Compound & Space group & Functional & Remark & Result \\
\hline
Zr$_6$O$_2$N & P$\bar{3}$1m, trigonal & r²SCAN & - & cell volume V (9 atoms) 145.8 Å³ \\
KAg3Au2 & P6/mmm & r²SCAN & - & cell volume V (6 atoms) 130.1 Å³ \\
Tl$_6$WO$_{12}$ & R$\bar{3}$, rhombohedral & PBEsol & - & cell volume V (hexagonal axes, 57 atoms) 776.3 Å³ \\
Lu2O3 & R-3c & MACE-MPA-0 (machine-learned potential) & - & cell volume V (hexagonal axes) 407.5 Å³; number of atoms in the cell 30 \\
ordered GaP$_{0.5}$As$_{0.5}$ & Pmn2$_1$, orthorhombic & PET-OMAD-S (machine-learned potential) & - & cell volume V 170.8 Å³; number of atoms in the cell 8 \\
MnSn$_2$ (manganese distannide) & I4/mcm, tetragonal & AM05 & - & cell volume V (12 atoms) 223.8 Å³; volume per atom 18.65 Å³ \\
Mn$_2$PCl & R$\bar{3}$m, rhombohedral & PBEsol & not the ground state & cell volume V (hexagonal axes, Z = 3) 186.9 Å³ \\
ZnN$_6$ & C2, monoclinic & r²SCAN & - & cell volume V 394.5 Å³; number of formula units Z 4 \\
LuOBr & R-3m & r²SCAN+rVV10 & - & cell volume V (hexagonal axes) 352.8 Å³; number of atoms in the cell 18 \\
AgInB$_4$C$_4$ & P2/m, monoclinic & PET-MAD-S 1.6 (machine-learned potential) & - & cell volume V (10 atoms) 107.8 Å³ \\
MoPd2 & Cmcm & SevenNet-l3i5 (machine-learned potential) & - & cell volume V (12 atoms) 182.5 Å³ \\
Sc$_2$CuGa$_3$ & P3m1, trigonal & LDA & - & cell volume V 97.53 Å³; number of formula units Z 1; volume per atom 16.26 Å³ \\
W$_3$Al & Pm$\bar{3}$n, cubic & r²SCAN & - & cell volume V (Z = 2) 122.9 Å³ \\
ScNiB$_4$ & Cmmm, orthorhombic & r²SCAN & - & cell volume V 209.3 Å³; number of formula units Z 4 \\
Na$_2$Tl$_3$AgBr$_6$ & C2/m, monoclinic & r²SCAN+rVV10 & - & cell volume V (Z = 2) 716.2 Å³ \\
calcite CaCO3 & R-3c & PBEsol & - & cell volume V (hexagonal axes, Z = 6) 366.0 Å³ \\
Pb$_3$C$_2$Ge & C222$_1$, orthorhombic & PBE & - & cell volume V (24 atoms) 555.5 Å³ \\
NaCaHSiO4 & P21 & MACE-MPA-0+D3(BJ) (machine-learned potential) & - & cell volume V 187.5 Å³; number of atoms in the cell 16; volume per atom 11.72 Å³ \\
Hf4MoGa & P4/mcc & HSE06 & - & cell volume V (12 atoms) 241.6 Å³ \\
BiInSeS$_2$ & Pnma, orthorhombic & r²SCAN & - & cell volume V 511.8 Å³; number of atoms in the cell 20; volume per atom 25.59 Å³ \\
tetragonal perovskite strontium zirconium trioxide & - & rigid-ion Morse (force field) & - & cell volume V (20 atoms) 282.4 Å³; volume per atom 14.12 Å³ \\
La$_2$AlVO$_6$ & C2/m, monoclinic & r²SCAN+U & - & cell volume V (Z = 2) 230.8 Å³; volume per atom 11.54 Å³ \\
Co$_2$NiPtCu$_6$ & Pm, monoclinic & EAM (force field) & - & cell volume V 116.1 Å³; number of atoms in the cell 10 \\
TaFe$_2$B$_4$ & Immm, orthorhombic & PBEsol & - & cell volume V 117.3 Å³; number of formula units Z 2 \\
NaLaSn2O6 & P4/mmm & SevenNet-l3i5+D3(BJ) (machine-learned potential) & - & cell volume V 133.7 Å³; number of formula units Z 1 \\
ordered In$_{1.5}$Ga$_{0.5}$S$_3$ & P1, triclinic & r²SCAN & - & cell volume V 257.1 Å³; number of atoms in the cell 10; volume per atom 25.71 Å³ \\
Ca$_2$Pd$_6$P & C2/m, monoclinic & r²SCAN & - & cell volume V (Z = 2) 312.8 Å³ \\
Ag$_2$Se (disilver selenide) & Pnma, orthorhombic & r²SCAN+rVV10 & - & cell volume V (Z = 4) 239.8 Å³ \\
NaCuSe & P6$_3$/mmc, hexagonal & r²SCANh & - & cell volume V 118.1 Å³; number of atoms in the cell 6 \\
AuGe & P6$_3$/mmc, hexagonal & r²SCAN & - & cell volume V (4 atoms) 78.56 Å³ \\
Ni$_2$CuAl$_4$ & R$\bar{3}$m, rhombohedral & PBEsol & - & cell volume V (hexagonal axes, Z = 3) 278.7 Å³ \\
Lu$_4$PdPtAl$_2$ & Pmm2, orthorhombic & PBEsol & - & cell volume V (Z = 1) 169.1 Å³ \\